{"compound": "Tl3MoF6", "space_group": "R-3m", "method": "r2SCAN+U", "net moment [μB per atom]": 0.30}
{"compound": "silver orthovanadate (Ag₃VO₄)", "space_group": "#218", "method": "r2SCAN+U", "net moment [μB per atom]": 0.00}
{"compound": "Fe₃Pt₄Ni₂", "space_group": "#12", "system": "(100) surface plane, 7.8 Å thin film", "method": "HSE12s", "net moment [μB per atom]": 1.52}
{"compound": "NaCu₂MnBr₆", "space_group": "#15", "method": "r2SCAN+U+rVV10", "net moment [μB per atom]": 0.40}